Calculated properties

[MACE-MPA-0 (machine-learned potential)] Mg3InGaO6 (space group R3m): lowest optical phonon at the zone centre (negative if imaginary) = 58.56 cm⁻¹
[PBEsol] SnAg2CaSe4 (space group I-4, No. 82): calculated band gap = 0.53 eV
[r2SCAN] PaNaP2 (space group R-3m, No. 166): electron mass (in the ab plane) = 6.2 m_e, electron mass (along c) = 2.0 m_e
[r2SCAN] Pd2MnSc (space group P4/mmm, No. 123): colour CIELAB (L*) = 73, colour CIELAB (a*) = 3, colour CIELAB (b*) = 5, colour CIELAB (C*) = 5